Q: What does r2SCAN+U give for triclinic Ni7O8 (P-1)?
A: The density is 6.28 g/cm^3 and the energy relative to competing phases is 42 meV/atom.

Task: estimate the GFN1-xTB (tight binding) result for white tin (tin) (+3% biaxial strain in the (001) plane).
Answer: lowest zone-center optical phonon frequency (negative if imaginary) -53.76 cm^-1

Q: What does r2SCAN, for the best-conducting or the mean polarisation give for tetragonal SrTl4 (I4/m)?
A: The lowest plasmon energy (best-conducting or mean polarization) is 10.03 eV.

Q: What does PBEsol give for cubic TaW2Mo (F-43m)?
A: The mean atomic volume is 16 Å^3/atom.